| Compound | Symmetry | Case | Functional | Remark | Result |
|---|---|---|---|---|---|
| Heusler AlPd2Zr | - | (100) facet, outermost layer half a plane of Pd, subsurface ZrAl | DFT-r2SCAN | - | directionally averaged tensile surface stress 2.5 N/m |
| junction between KTaO3 and BaZrxTi1−xO3 (x = 0.5), (001) orientation, at the in-plane lattice constant of KTaO3 | - | - | a dielectric-dependent hybrid + spin-orbit coupling | this method failed a lab check: barrier for electrons | conduction band offset of BaZr0.5Ti0.5O3 with respect to KTaO3 0.466 eV |
| Bi2HgSr2 | Cmc2_1, orthorhombic | - | r2SCAN+rVV10 | - | total solar absorptance of an opaque surface 57 %; light transmittance τv of a 10 nm layer 23 %; width of the hyperbolic region 0.00 eV; interband ε2 averaged over 800–2500 nm 5.5 |
| InIr4La2Si3 | P-4m2, tetragonal | - | DFT-r2SCAN | - | optical dielectric constant (real part, 633 nm) 2.8; imaginary part of the dielectric function at 633 nm 16 |
| MoPt3Al2 | P4/mmm | - | AM05 | - | frequency of the lowest Γ-point optical mode (negative values denote imaginary frequencies) 55.83 cm⁻¹ |
| AsGaSiTe | P3m1, trigonal | 2D form, 2-layer | rev-vdW-DF2 | - | cleavage energy Ecl 0.28 J/m2 |
| YScCu2O4 | P-3m1 | -1.2% biaxial strain in the (0001) plane | DFT-r2SCAN | doubtful | directionally averaged hole effective mass (harmonic mean) 5.129 m_0 |
| Hf5Te4 | I4/m, tetragonal | (101) facet, t_film = 10.5 Å | HSEsol | - | WF 3.68 eV |
| S2Se2TiW | P-3m1, trigonal | (0001) in-plane biaxial strain of +1% | DFT-r2SCAN | - | D(E) averaged from about 0.4 eV below to about 0.4 eV above EF 0.267 states/eV per atom |
| Fe3Pd13 | Amm2, orthorhombic | Cu at the Pd position (site 3 of 7), 1 of 26 replaced | DFT-PBEsol | - | ΔE_sub 0.02 eV |
| C19H18O3 | P-1, triclinic | - | DFT-r2SCAN | - | r2SCAN band gap before spin-orbit correction 3.26 eV |
| AsLa2Pd3 | Fmmm, orthorhombic | - | DFT-r2SCAN | - | plasma frequency 2.03 eV; Fermi velocity vF (rms) 3.39 ×10⁵ m/s; ρ0λ product 44.8 ×10⁻¹⁶ Ω m²; minimum plasma frequency 1.17 eV; largest intraband plasma frequency 2.60 eV; ρλ product along the best axis 30.0 ×10⁻¹⁶ Ω m² |
| PtSnTe | Pca2_1, orthorhombic | F at the Te position, growth conditions giving the lowest defect formation energy | r2SCAN with HSE06 band edges | further charges may be stable | formation energy (charge +1, Fermi level at VBM) 1.10 eV; formation energy (charge 0, Fermi level at VBM) 1.26 eV |
| MgBe12C5N2 | R-3m | - | DFT-r2SCAN | - | shear modulus G 218 GPa; elastic modulus (E) 481 GPa |
| NaLi2CuBr4 | I-42m | Li vacancy | r2SCAN+rVV10 with HSE06 band edges | further charges may be stable | no-phonon line energy for electron trapping by the defect in charge state 0 2.73 eV; reorganization energy for electron capture by the q = 0 defect 0.39 eV; average phonon energy for electron capture in charge state 0 33 meV; S (Huang–Rhys, lower bound) for e⁻ capture at q = 0 11.9; classical activation energy for non-radiative electron capture by a centre of charge 0 3.52 eV; peak emission energy Eem for electron capture at charge 0 (if radiative) 2.34 eV |
| rutile tin(IV) oxide | P4_2/mnm, tetragonal | - | DFT-PBEsol | - | frequency of the lowest Γ-point optical mode (negative values denote imaginary frequencies) 101.9 cm⁻¹ |
| Ti5Mn2Ga | I4/mmm | - | DFT-r2SCAN | - | molecular-field ordering temperature 606 K |
| CoGeNS2 | P1, triclinic | - | r2SCAN+rVV10 | - | volumetric mass density 3.48 g/cc; energy above the convex hull of competing phases 209 meV atom⁻¹; E_coh 4.20 eV/atom |
| CaCrO7P2 | P-1, triclinic | - | r2SCAN+U | - | stiffness matrix element C44 31.6 GPa; stiffness matrix element C55 33.4 GPa; stiffness matrix element C66 57.5 GPa; stiffness matrix element C14 5.8 GPa; stiffness matrix element C15 8.0 GPa; stiffness matrix element C16 15.5 GPa |
| As3SbSi2Zn2 | C2, monoclinic | evaluated at temperature T = 300 K | DFT-r2SCAN | - | ω at 50% κph accumulation (100 nm grains) 64 cm⁻¹; ω at 90% κph accumulation (100 nm grains) 147 cm⁻¹ |
| Ruddlesden–Popper Ca3Mn2O7 | Cmc2_1, orthorhombic | - | r2SCAN+U and PBEsol+U | signs depend on the cell's orientation | piezoelectric polarisation per unit strain, e15 -0.01 C/m2; piezoelectric polarisation per unit strain, e24 -0.21 C/m2; piezoelectric polarisation per unit strain, e31 0.00 C/m2; piezoelectric polarisation per unit strain, e32 0.10 C/m2; piezoelectric polarisation per unit strain, e33 -0.54 C/m2 |
| FePt6Ru | C2/m, monoclinic | - | DFT-r2SCAN | - | net spin moment 0.00 Bohr magnetons per atom |
| SrAu2Zn2In | P-3m1 | - | DFT-r2SCAN | - | unscreened Drude ħω_p 6.38 eV; lowest of the three principal unscreened plasma energies 3.21 eV; energy of the lowest plasmon mode 10.78 eV; negative of the ratio of the real to the imaginary part of the permittivity at 633 nm 0.29; total solar absorptance of an opaque surface 30 %; light transmittance τv of a 10 nm layer 24 % |
| Cd2PbSn2Te5 | I4mm, tetragonal | - | DFT-PBEsol | - | D(E) averaged from about 0.2 eV below to about 0.2 eV above EF 0.182 states/eV per atom |
| hexagonal Y(OH)3 | P63/m | F on O's site, in the growth that favours it most | r2SCAN with HSE06 band edges | - | formation energy (charge +1, Fermi level at VBM) -2.00 eV; formation energy (charge -1, Fermi level at VBM) 5.06 eV |
| Ni4PtY | Cmmm, orthorhombic | - | DFT-r2SCAN | - | 4d-projected electron count per Y site in the occupied bands 2.2; normalized first moment of the occupied Y 4d projected density of states about EF -3.00 eV; 3d-projected electron count per Ni site in the occupied bands 8.8; normalized first moment of the occupied Ni 3d projected density of states about EF -1.94 eV; 5d-projected electron count per Pt site in the occupied bands 9.0; normalized first moment of the occupied Pt 5d projected density of states about EF -3.78 eV |
| Ir3SiY2 | R-3m, rhombohedral | (11-23) facet | DFT-r2SCAN | - | WF 3.76 eV |
| Fe4Os | Fmmm | - | OFR2 | the magnetic order is undecided | max. atomic moment 2.56 Bohr magnetons; volume magnetization μ0M 0.00 T; absolute spin polarisation at the Fermi level 0.00 %; energy gain of the FM state over the most stable alternative spin configuration -2 meV per magnetic atom |
| Ti3VSb2(PO4)6 | R3 | - | r2SCAN+U | - | convex hull distance ΔE_hull 83 meV atom⁻¹; volumetric mass density 3.47 g/cc; ΔEf with SOC -2.509 eV/atom |
| RuTaTe4 | Pmn2_1, orthorhombic | - | r2SCAN+rVV10 | - | shear modulus G 17.8 GPa; elastic modulus (E) 46.9 GPa; negative ratio of transverse to axial strain 0.31; volumetric mass density 8.45 g/cc; bulk modulus 35.5 GPa; elastic anisotropy (universal index) 3.1 |
| HgMg3S4 | Cmmm, orthorhombic | - | DFT-PBEsol | - | atomic volume 18.3 A^3/atom |
| K2MoS4 | Pnma | - | r2SCAN+rVV10 | - | effective mass of electrons 1.00 m_0 |